Q: What does DFT-PBEsol give for Cu₃Al₄ intermetallic [C2/m]?
A: The unit cell volume is 205.5 Å³ and the number of atoms in the cell is 14.

Q: What does DFT-r2SCAN give for CuInTe₂ (copper indium telluride) [I4̄2d]?
A: The unit cell volume (Z = 4) is 485.1 Å³.